In3Al2As5 (Imm2)
functional: PET-MAD-S 1.6+D3(BJ) (machine-learned potential)
conventional cell volume (20 atoms): 513.2 Å³
volume per atom: 25.66 Å³

Ra₂Mn₃Bi₂O₂ (I4/mmm, tetragonal)
functional: DFT-r2SCAN
conventional cell volume (18 atoms): 432.7 Å³
volume per atom: 24.04 Å³

TiCuSi (I4/mmm, tetragonal)
functional: DFT-r2SCAN
conventional cell volume: 164.5 Å³
number of atoms in the cell: 12

Pb₃Bi₂₄ThTe₂₄S₄ (R3m, rhombohedral)
functional: DFT-r2SCAN
conventional cell volume (hexagonal axes): 5873 Å³
number of atoms in the cell: 168

Ti2CoNi3ZnGa (R3m)
functional: DFT-r2SCAN
conventional cell volume (hexagonal axes): 296.6 Å³
number of atoms in the cell: 24

ZrVN₂ (P4/mmm, tetragonal)
functional: DFT-r2SCAN
conventional cell volume (4 atoms): 43.78 Å³

HfW₂ZrO₈ (P2/m, monoclinic)
functional: DFT-PBEsol
conventional cell volume (12 atoms): 142.9 Å³

ScRhPtPd (Pmmm)
functional: DFT-r2SCAN
conventional cell volume: 61.56 Å³
number of formula units Z: 1

PtCoNi₂Si₂ (P4mm, tetragonal)
functional: DFT-PBEsol
conventional cell volume: 70.70 Å³
number of formula units Z: 1

TiTaPtAl₅ (Pmm2, orthorhombic)
functional: r2SCAN+rVV10
conventional cell volume (8 atoms): 123.8 Å³
volume per atom: 15.47 Å³

Ca2PtP (Amm2)
functional: PET-OMat-S (machine-learned potential)
conventional cell volume: 186.5 Å³
number of atoms in the cell: 8
volume per atom: 23.31 Å³

Ba₂HgB₂O₆ (R3̄m, rhombohedral)
functional: DFT-PBE
conventional cell volume (hexagonal axes, 33 atoms): 480.5 Å³
volume per atom: 14.56 Å³